{"formula": "LuGaTe3", "sg": "Cmc21", "xc": "HSE06+D3(BJ)", "volume of the conventional unit cell (Z = 4) [Å³]": 623.4, "volume per atom [Å³]": 31.17}
{"formula": "α-Bi2Se3", "xc": "rev-vdW-DF2", "unit cell volume (hexagonal axes) [Å³]": 435.8, "number of atoms in the cell": 15}
{"formula": "rock-salt SrS", "xc": "PBEsol+D3", "conventional cell volume (8 atoms) [Å³]": 209.8}
{"formula": "ErNiB4", "sg": "Pbam", "xc": "r²SCAN", "unit cell volume [Å³]": 225.6, "number of formula units Z": 4}